With r²SCAN+rVV10, we obtain for the body-centered cubic Ta (100)/tetragonal AgLaOS (001) interface a shortest film–substrate distance of 2.47 Å and an interfacial dipole of 0.837 eV.
Calculations on BaAuSb2 (Cmcm) with r²SCAN+rVV10 yield a ρ × λ (worst axis) of 135 ×10⁻¹⁶ Ω m².